SCAN predicts that RbPbBr3 in R-3c (remark: doubtful: it includes the strain energy of another functional's geometry) has an energy of formation of -1.5 eV/atom.
r2SCAN gives Al at the Pt position (Al_Pt) in Ag3Pt in Pm-3m, No. 221 (1 out of 8) a density of states within about 0.4 eV of the Fermi level of 0.250 states/eV per atom.
r2SCAN predicts that AlC4LiN8Sr2 in C2/c, No. 15 has a nearest neighbours (C–N) of 1.20 Å, a nearest neighbours (Al–N) of 1.85 Å, a nearest neighbours (Li–N) of 2.05 Å and a nearest neighbours (Sr–N) of 2.53 Å.
r2SCAN+rVV10 with HSE06 band edges predicts that Mn on Al's site in CaAl2Te4 in P4/nbm (site 2c at 0.75 0.25 0) has a zero phonon line (electron capture at charge 0) of 1.40 eV, a relaxation energy (electron capture at charge 0) of 0.30 eV, a mean phonon energy (electron capture at charge 0) of 18 meV and an emission peak if radiative (electron capture at charge 0) of 1.11 eV.
HSE06 + spin-orbit coupling gives electrons in ordered Zr0.5Ti0.5O2 in P2/c, No. 13 a Seebeck coefficient at 300 K (doping 1e+18 per cm³) of -668 μV/K, a Seebeck coefficient at 300 K (doping 1e+19 per cm³) of -471 μV/K, a Seebeck coefficient at 300 K (doping 1e+20 per cm³) of -277 μV/K and a Seebeck coefficient at 300 K (doping 1e+21 per cm³) of -121 μV/K.
r2SCAN+rVV10 predicts that Ni2RhTe6 in P-31m has a width of hyperbolic range of 0.00 eV and a mean interband ε2 from 800 to 2500 nm of 35.
r2SCAN predicts that CeO2Sb2UZn2 in P4mm, No. 99 has a magnetisation of 0.28 T and a spin polarisation at Fermi level of 78 %.
r2SCAN predicts that B4Ba5F2O10 in C2/c, No. 15 (evaluated at temperature T = 300 K) has a frequency below which heat is carried (50%) of 37 cm-1.